First-principles data

Ti5Ge4 (Pnma) by r2SCAN meta-GGA -> cell volume V (Z = 4) 574.9 Å³
Rb3WN3 (C2/m) by DFT (PBE) -> cell volume V (Z = 4) 657.7 Å³
In4NPAs2 (P-4m2) by DFT (PBEsol) -> cell volume V (Z = 1) 190.1 Å³
O3-type NaCrS2 (R-3m) by r2SCAN+rVV10 -> cell volume V (hexagonal axes) 211.6 Å³, number of atoms in the cell 12, volume per atom 17.63 Å³
Fe6PbSi (P4/mmm) by DFT (PBEsol) -> cell volume V 97.12 Å³, number of formula units Z 1
La2Au (Immm) by BLYP -> cell volume V (Z = 2) 213.6 Å³
Rb2MoO4 (Pnma) by r2SCAN meta-GGA -> cell volume V 571.8 Å³, number of formula units Z 4
gamma-Fe2SiO4 by DFT-LDA -> cell volume V 527.9 Å³, number of atoms in the cell 56, volume per atom 9.427 Å³
Li3WO3F3 (P21/m) by r2SCAN+rVV10 -> cell volume V 215.6 Å³, number of formula units Z 2
Na2UO4 (Cmmm) by LDA+U -> cell volume V (14 atoms) 217.3 Å³, volume per atom 15.52 Å³
CoAu6In2 (C2/m) by DFT (PBEsol) -> cell volume V 309.0 Å³, number of atoms in the cell 18
SnGa4Te7 (Pc) by MACE-MPA-0+D3(BJ) (machine-learned potential) -> cell volume V 795.7 Å³, number of atoms in the cell 24
Cu2In2SeS3 (C2) by r2SCAN meta-GGA -> cell volume V (16 atoms) 352.0 Å³, volume per atom 22.00 Å³
D022 NbPd3 by PET-OMat-S (machine-learned potential) -> cell volume V 125.3 Å³, number of atoms in the cell 8
Cs6OCl4 (R-3c) by DFT (PBE) -> cell volume V (hexagonal axes) 2706 Å³, number of formula units Z 6
CaAg2In (P4/mmm) by PET-OMAD-S (machine-learned potential) -> cell volume V (Z = 1) 85.60 Å³, volume per atom 21.40 Å³
Mn2GeO6 (Cmmm) by r2SCAN+U -> cell volume V 333.7 Å³, number of formula units Z 4
Rb3AgPu2S6 (C2/m) by r2SCAN+rVV10 -> cell volume V (Z = 2) 643.7 Å³
FePtO4 (Cmmm) by r2SCAN+U -> cell volume V 128.6 Å³, number of formula units Z 2
Cs2RbRhF6 (R-3) by SCAN+rVV10 (remark: doubtful) -> cell volume V (hexagonal axes) 576.6 Å³, number of atoms in the cell 30
pyrochlore In2Ge2O7 by r2SCANh -> cell volume V (Z = 8) 912.6 Å³, volume per atom 10.37 Å³
Hg8Se3Te5 (P3m1) by PET-OMAD-S (machine-learned potential) -> cell volume V 519.1 Å³, number of atoms in the cell 16
CsPt2P2 (C2/m) by r2SCAN meta-GGA -> cell volume V (10 atoms) 246.9 Å³
NiGa2Al6 (P-62m) by HSE06 hybrid DFT -> cell volume V (9 atoms) 143.6 Å³
Li3Cu3MnO8 (R-3m) by r2SCAN meta-GGA -> cell volume V (hexagonal axes, 45 atoms) 411.8 Å³
NaInCl4 (C2/m) by r2SCAN+rVV10 -> cell volume V 301.2 Å³, number of formula units Z 2
Rb2LiSbF6 (Fm-3m) by DFT (PBEsol) -> cell volume V 631.8 Å³, number of atoms in the cell 40
In2GaN3 (Imm2) by DFT-LDA -> cell volume V 163.9 Å³, number of atoms in the cell 12, volume per atom 13.66 Å³
K2MgF4 (I4/mmm) by DFT (PBE) -> cell volume V (Z = 2) 217.0 Å³, volume per atom 15.50 Å³
In2Ga6Sn (P-3m1) by r2SCAN meta-GGA -> cell volume V (Z = 1) 193.5 Å³
SrAu2O4 (I41/a) by HSEsol -> cell volume V 380.2 Å³, number of atoms in the cell 28
Hf2Mo (I4/mmm) by PET-OMat-S (machine-learned potential) -> cell volume V 120.0 Å³, number of formula units Z 2